{"formula": "Pd3B–diamond(110) interface", "xc": "r2SCAN meta-GGA", "interfacial energy σ [J m⁻²]": 4.38}
{"formula": "IrO2 on c-BN(110)", "xc": "r2SCAN meta-GGA", "interfacial energy σ [J m⁻²]": -0.66}
{"formula": "LaH2–N-terminated diamond(001) interface", "xc": "r2SCAN meta-GGA", "interfacial energy σ [J m⁻²]": 1.88}
{"formula": "Ti3Pd5–Si(001) interface", "xc": "r2SCAN meta-GGA", "interfacial energy σ [J m⁻²]": -0.10}
{"formula": "HfB2–AlGaN2(10-10) interface", "xc": "r2SCAN meta-GGA", "interfacial energy σ [J m⁻²]": 2.17}
{"formula": "ZrCr2–O-terminated diamond(001) interface", "xc": "r2SCAN meta-GGA", "interfacial energy σ [J m⁻²]": -5.06}
{"formula": "CoSi–Cd2SeTe(110) interface", "xc": "r2SCAN meta-GGA", "interfacial energy σ [J m⁻²]": 1.84}
{"formula": "Sc3CoC4 on InGaP2(110)", "xc": "r2SCAN meta-GGA", "interfacial energy σ [J m⁻²]": -0.02}
{"formula": "Ta5Si3–Si(111) interface", "xc": "r2SCAN meta-GGA", "interfacial energy σ [J m⁻²]": 1.37}
{"formula": "Ca–SiGe(110) interface", "xc": "r2SCAN meta-GGA", "interfacial energy σ [J m⁻²]": -1.42}
{"formula": "MgIr2–Ge(111) interface", "xc": "r2SCAN meta-GGA", "interfacial energy σ [J m⁻²]": 0.61}
{"formula": "NiGe–Ga2AsSb(001) interface", "xc": "r2SCAN meta-GGA", "interfacial energy σ [J m⁻²]": 0.978}
{"formula": "Dy on AlSb(110)", "xc": "r2SCAN meta-GGA", "interfacial energy σ [J m⁻²]": -1.57}
{"formula": "Pt2Ge–Si(001) interface", "xc": "r2SCAN meta-GGA", "interfacial energy σ [J m⁻²]": -0.79}
{"formula": "ScSi–Si(111) interface, with interfacial Mo", "xc": "r2SCAN meta-GGA", "interfacial energy σ [J m⁻²]": 0.94}
{"formula": "Nb3In–Ge(111) interface", "xc": "r2SCAN meta-GGA", "interfacial energy σ [J m⁻²]": 0.21}